Computed values

Compound; Symmetry; System; Method; Result
BaNi4Sn12; Im-3; -; r2SCAN; "modulus of elasticity in shear 25.8 GPa; Young's modulus 69.2 GPa; ν 0.34; volumetric mass density 7.52 g/cc; incompressibility K 72.9 GPa; elastic anisotropy (universal index) 1.6"
La2AgSn3; Fmmm; -; r2SCAN; "400–700 nm absorption cross section per volume of a sphere in water in the small-particle limit 15 μm²/μm³; 700–1350 nm absorption cross section per volume of a sphere in water in the small-particle limit 4.7 μm²/μm³"
TbNiBC; P4/nmm; -; r2SCAN; "absorptive part of the interband relative permittivity at 3 eV 10; absorptive part of the interband relative permittivity at 5 eV 5.3"
Mo2O2(PO4)(P2O7); Cc; -; r²SCAN+U; magnetic polarization J 0.042 T
K2Zr(BO3)2; R-3m; self-trapped hole; r2SCAN; "EST 0.45 eV; level energy relative to the VBM (E − E_VBM) 1.56 eV; structural distortion energy ΔE_dist 1.11 eV; activation energy for hopping 0.22 eV"
AgTaS3; Pnma; -; r2SCAN; "mean Ag Bader volume 20.6 Å^3; mean Ta Bader volume 12.1 Å^3; mean S Bader volume 26.3 Å^3"
Ni2CuAgN; P4/mmm; -; r2SCAN; "magnitude of the N quadrupole coupling constant 1.37 MHz; N NQR frequency ν_NQR (highest line) 1.03 MHz"
SrNi3Sn2; C2/m; -; r2SCAN; "bare plasma frequency ωpl 3.36 eV; rms band velocity at the Fermi level 3.77 ×10⁵ m/s; resistivity–mean free path product (ρλ) 17.8 ×10⁻¹⁶ Ω m²; ωp,min 2.08 eV; maximum plasma frequency 4.17 eV; product of resistivity and electron mean free path along the most favourable axis 11.5 ×10⁻¹⁶ Ω m²"